Crystal & Space group & Method & Remark & Result \\
\hline
V8Ga41 intermetallic & R-3 & r2SCAN meta-GGA & - & partial DOS of V 3d states at E_F per eV and V atom 0.58; partial DOS of Ga 4s states at E_F per eV and Ga atom 0.033; partial DOS of Ga 4p states at E_F per eV and Ga atom 0.16 \\
Sr3SnO (110) with a RuAl (110) overlayer & - & r2SCAN+rVV10 & - & interface separation energy 1.32 J m-2; shortest distance across the interface 2.63 angstrom; contact potential difference V_CPD 2.97 eV \\
Ni5InP & P4/mmm & PET-OMat-S (machine-learned potential) & without LO-TO splitting & highest phonon wavenumber at q = 0 (without LO–TO splitting) 379 cm-1 \\
Al5P2AsSb2 & R3m & PET-MAD-S 1.6 (machine-learned potential) & - & E_form -0.45 eV atom⁻¹ \\